[HSE06 with spin–orbit coupling] O10 Sn3 Ti2 [Cmm2], conduction electrons: thermopower at 600 K for a doping level of 1e+18 cm⁻³ = -607 μV/K, thermopower at 600 K for a doping level of 1e+19 cm⁻³ = -410 μV/K, thermopower at 600 K for a doping level of 1e+20 cm⁻³ = -218 μV/K, thermopower at 600 K for a doping level of 1e+21 cm⁻³ = -79 μV/K
[r²SCAN with spin–orbit coupling] tetragonal barium titanate [P4mm], conduction electrons: thermopower at 600 K for a doping level of 1e+18 cm⁻³ = -627 μV/K, thermopower at 600 K for a doping level of 1e+19 cm⁻³ = -429 μV/K, thermopower at 600 K for a doping level of 1e+20 cm⁻³ = -236 μV/K, thermopower at 600 K for a doping level of 1e+21 cm⁻³ = -69 μV/K
[HSE06 with spin–orbit coupling] Zr2NiRuBi2 [I-42d], holes: thermopower at 600 K for a doping level of 1e+18 cm⁻³ = 585 μV/K, thermopower at 600 K for a doping level of 1e+19 cm⁻³ = 408 μV/K, thermopower at 600 K for a doping level of 1e+20 cm⁻³ = 230 μV/K, thermopower at 600 K for a doping level of 1e+21 cm⁻³ = 118 μV/K
[r²SCAN with spin–orbit coupling] cubic perovskite cesium cadmium fluoride, conduction electrons: thermopower at 600 K for a doping level of 1e+18 cm⁻³ = -474 μV/K, thermopower at 600 K for a doping level of 1e+19 cm⁻³ = -279 μV/K, thermopower at 600 K for a doping level of 1e+20 cm⁻³ = -110 μV/K
[HSE06 with spin–orbit coupling] Ag1 Hg1 Sb1 Se2 [P2_1/m], conduction electrons: thermopower at 600 K for a doping level of 1e+18 cm⁻³ = -193 μV/K, thermopower at 600 K for a doping level of 1e+19 cm⁻³ = -447 μV/K, thermopower at 600 K for a doping level of 1e+20 cm⁻³ = -290 μV/K, thermopower at 600 K for a doping level of 1e+21 cm⁻³ = -92 μV/K
[HSE06 with spin–orbit coupling] Ba1 O12 Sr3 Zr4 [Pm], conduction electrons: thermopower at 600 K for a doping level of 1e+18 cm⁻³ = -625 μV/K, thermopower at 600 K for a doping level of 1e+19 cm⁻³ = -428 μV/K, thermopower at 600 K for a doping level of 1e+20 cm⁻³ = -247 μV/K, thermopower at 600 K for a doping level of 1e+21 cm⁻³ = -106 μV/K
[HSE06 with spin–orbit coupling] Bi3 In1 Te6 [R3m], hole carriers: thermopower at 600 K for a doping level of 1e+20 cm⁻³ = 111 μV/K
[HSE06 with spin–orbit coupling] Cu1 F1 S2 [C222_1], conduction electrons: thermopower at 600 K for a doping level of 1e+18 cm⁻³ = -3 μV/K, thermopower at 600 K for a doping level of 1e+19 cm⁻³ = -4 μV/K, thermopower at 600 K for a doping level of 1e+20 cm⁻³ = -5 μV/K, thermopower at 600 K for a doping level of 1e+21 cm⁻³ = -20 μV/K
[r²SCAN with spin–orbit coupling] F6 Pa1 Rb1 [Cmme], conduction electrons (remark: The electrons are so heavy that they may hop rather than move in bands, which the calculation assumes): thermopower at 600 K for a doping level of 1e+18 cm⁻³ = -799 μV/K, thermopower at 600 K for a doping level of 1e+19 cm⁻³ = -600 μV/K, thermopower at 600 K for a doping level of 1e+20 cm⁻³ = -402 μV/K, thermopower at 600 K for a doping level of 1e+21 cm⁻³ = -196 μV/K
[HSE06 with spin–orbit coupling] CaMgGeO4 [Pnma], holes: thermopower at 600 K for a doping level of 1e+18 cm⁻³ = 797 μV/K, thermopower at 600 K for a doping level of 1e+19 cm⁻³ = 599 μV/K, thermopower at 600 K for a doping level of 1e+20 cm⁻³ = 401 μV/K, thermopower at 600 K for a doping level of 1e+21 cm⁻³ = 208 μV/K
[r²SCAN with spin–orbit coupling] C2H6Ag2N12 [C2/c], hole carriers (remark: The undoped crystal's own electrons and holes change the coefficient by 10 μV/K or more up to 10¹⁸ per cm³ at 600 K and up to 10¹⁹ at 900 K, and the second set's often at heavier doping and lower temperature too. Those values hang on the gap, and on giving electrons and holes the same relaxation time. r2SCAN usually makes a gap too narrow. HSE06 gives these bands a gap of 1.70 eV): thermopower at 600 K for a doping level of 1e+18 cm⁻³ = 621 μV/K, thermopower at 600 K for a doping level of 1e+19 cm⁻³ = 446 μV/K, thermopower at 600 K for a doping level of 1e+20 cm⁻³ = 252 μV/K, thermopower at 600 K for a doping level of 1e+21 cm⁻³ = 94 μV/K
[HSE06 with spin–orbit coupling] monoclinic lanthanum oxyorthosilicate, hole carriers (remark: The holes are so heavy that they may hop rather than move in bands, which the calculation assumes): thermopower at 600 K for a doping level of 1e+18 cm⁻³ = 840 μV/K, thermopower at 600 K for a doping level of 1e+19 cm⁻³ = 641 μV/K, thermopower at 600 K for a doping level of 1e+20 cm⁻³ = 443 μV/K, thermopower at 600 K for a doping level of 1e+21 cm⁻³ = 243 μV/K
[r²SCAN with spin–orbit coupling] Bi1 Mg1 O3 [Pnma], conduction electrons (remark: The undoped crystal's own electrons and holes change the coefficient by 10 μV/K or more up to 10²¹ per cm³ at 300 K, up to 10²¹ at 600 K and up to 10²¹ at 900 K, and the second set's often at heavier doping and lower temperature too. Those values, of which some even have their sign reversed, hang on the overlap, and on giving electrons and holes the same relaxation time. r2SCAN can close a real gap. HSE06 gives these bands no gap): thermopower at 600 K for a doping level of 1e+18 cm⁻³ = 0 μV/K, thermopower at 600 K for a doping level of 1e+19 cm⁻³ = -1 μV/K, thermopower at 600 K for a doping level of 1e+20 cm⁻³ = -3 μV/K, thermopower at 600 K for a doping level of 1e+21 cm⁻³ = -21 μV/K
[HSE06 with spin–orbit coupling] LaWBO6 [P21], holes: thermopower at 600 K for a doping level of 1e+18 cm⁻³ = 818 μV/K, thermopower at 600 K for a doping level of 1e+19 cm⁻³ = 620 μV/K, thermopower at 600 K for a doping level of 1e+20 cm⁻³ = 422 μV/K, thermopower at 600 K for a doping level of 1e+21 cm⁻³ = 229 μV/K
[HSE06 with spin–orbit coupling] As2 Ca2 Cd1 [Cmc2_1], hole carriers: thermopower at 600 K for a doping level of 1e+18 cm⁻³ = 548 μV/K, thermopower at 600 K for a doping level of 1e+19 cm⁻³ = 353 μV/K, thermopower at 600 K for a doping level of 1e+20 cm⁻³ = 176 μV/K, thermopower at 600 K for a doping level of 1e+21 cm⁻³ = 76 μV/K
[HSE06 with spin–orbit coupling] Ba2 O6 Te1 Zn1 [R-3m], hole carriers: thermopower at 600 K for a doping level of 1e+18 cm⁻³ = 782 μV/K, thermopower at 600 K for a doping level of 1e+19 cm⁻³ = 584 μV/K, thermopower at 600 K for a doping level of 1e+20 cm⁻³ = 385 μV/K, thermopower at 600 K for a doping level of 1e+21 cm⁻³ = 186 μV/K